DFT results

1. MoRu2Al (Fm-3m): DFT-LDA volume of the unit cell 217.9 Å³, number of atoms in the cell 16
2. Ta4NbWC3 (P3m1): HSE conventional cell volume 121.6 Å³, number of atoms in the cell 9
3. α-ZrSi (Pnma): r2SCAN-L unit-cell volume (Z = 4) 141.0 Å³, volume per atom 17.63 Å³
4. corundum-type Ga2O3: r2SCAN+U volume of the conventional unit cell (hexagonal axes) 289.2 Å³, number of formula units Z 6
5. Pd8GaGe2 (Immm): GGA-PBEsol unit cell volume (22 atoms) 324.2 Å³
6. Ge2Si (Pm): PW91 volume of the unit cell 272.8 Å³, number of atoms in the cell 12
7. Fe5Ni (C2/m): MEAM (force field) cell volume 140.4 Å³, number of formula units Z 2
8. DyRuSi (Pnma): r²SCAN unit-cell volume 212.4 Å³, number of atoms in the cell 12
9. Ta3MoCo2 (Fmm2): GGA-PBE unit cell volume (24 atoms) 364.4 Å³, volume per atom 15.18 Å³
10. Y4Au3Cd (P4/mmm): AM05 unit-cell volume 184.6 Å³, number of atoms in the cell 8
11. YScZn6 (P4/mmm): optB88-vdW volume of the unit cell 137.0 Å³, number of formula units Z 1
12. Hg5SSeTe3 (R3m): Stillinger-Weber (force field) conventional cell volume (hexagonal axes, 30 atoms) 919.3 Å³
13. Si3CSn2 (Imm2): HSE conventional cell volume (Z = 2) 245.9 Å³, volume per atom 20.49 Å³
14. InAlSn2O6 (R3): PET-OMat-S+D3(BJ) (machine-learned potential) cell volume (hexagonal axes) 375.1 Å³, number of atoms in the cell 30
15. Cu3In2AlO6 (P-3m1): GGA-PBEsol cell volume 149.0 Å³, number of formula units Z 1, volume per atom 12.41 Å³
16. SrAlSi2 (P-3m1): SevenNet-l3i5 (machine-learned potential) conventional cell volume 184.4 Å³, number of atoms in the cell 8, volume per atom 23.05 Å³
17. ZnGaAsS (R3m): HSE conventional cell volume (hexagonal axes, Z = 3) 258.9 Å³
18. LiSi (P4/mmm): r²SCAN conventional cell volume (2 atoms) 27.40 Å³, volume per atom 13.70 Å³
19. YBiSnO6 (P321): r2SCAN+rVV10 unit cell volume (Z = 3) 361.3 Å³, volume per atom 13.38 Å³
20. BaSr2As2 (P-3m1): r²SCAN (remark: doubtful: two programs disagree under PBEsol) cell volume 182.8 Å³, number of formula units Z 1, volume per atom 36.56 Å³
21. VIr2Pt (P4/mmm): r²SCAN unit-cell volume (4 atoms) 56.40 Å³
22. Cs4BiTaH12 (P-3m1): GGA-PBEsol unit cell volume 326.7 Å³, number of atoms in the cell 18
23. C15 HfZn2 (Fd-3m): HSE06+D3 unit cell volume (24 atoms) 377.8 Å³
24. Co3Cu5 (P2/m): EAM (force field) unit cell volume 92.41 Å³, number of formula units Z 1